Conduction electrons in CdHgTe2 (space group Pmn2_1) was studied in HSE06+SOC, where its Seebeck coefficient at 300 K and a carrier concentration of 1e+18 cm⁻³ equals -130 μV/K and its Seebeck coefficient at 300 K and a carrier concentration of 1e+19 cm⁻³ equals -42 μV/K.